Computed values

* rhombohedral Zn3InGaO6 in R3m: DFT-r2SCAN specific isochoric heat capacity cv at T = 298 K 0.452 kJ/(kg K)